PBEsol+DMFT gives TiRh2Ga (space group Fm-3m, no. 225) a linear specific heat coefficient γ of 8.208 mJ/(mol K²).